beta-N4Si3 in P63/m, indium-for-silicon substitution, under the most favorable growth conditions for the defect / r2SCAN with HSE06 band edges (remark: further charges may be stable) / formation energy (charge 0, Fermi level at VBM): 4.28 eV / formation energy (charge -1, Fermi level at VBM): 5.33 eV
Re2O5(SO4)2 in Pba2 / r2SCAN+rVV10 and r2SCAN / elastic stiffness constant C11: 36.7 GPa / elastic stiffness constant C12: 16.4 GPa / elastic stiffness constant C13: 12.0 GPa / elastic stiffness constant C22: 74.2 GPa / elastic stiffness constant C23: 14.2 GPa / elastic stiffness constant C33: 25.2 GPa
Ti10Ga6C in P-31m / r²SCAN / N(EF): 0.70 per eV per atom
zirconium tantalum carbide (Zr4Ta2C5) in C2/m / r²SCAN / ΔEf: -0.98 eV/atom
La2O2Te in P63/mmc / r²SCAN / first-order pressure coefficient of the electronic gap: 6.1 meV/GPa / computed band gap volume deformation potential: -0.53 eV / computed direct-gap volume deformation potential aV: -0.53 eV / bulk modulus under hydrostatic loading: 85.8 GPa
Co2Pt2Ni3 in C2/m, +1.6% uniaxial strain along [010] / LDA / magnetic moment: 0.87 Bohr magnetons per atom
BaSrC2O6 in Pm / r²SCAN / ΔEf: -2.45 eV/atom
PPd8Te2 in C2/m / r²SCAN / ħω_p (intraband, unscreened): 3.72 eV / lowest principal unscreened plasma frequency: 2.72 eV / localized surface plasmon resonance quality factor −ε1/ε2 at 633 nm: 0.08 / fraction of incident sunlight absorbed by an opaque specimen: 43 % / visible transmittance T_vis at a film thickness of 10 nm: 32 % / width of the energy range where the principal components of Re ε differ in sign: 0.00 eV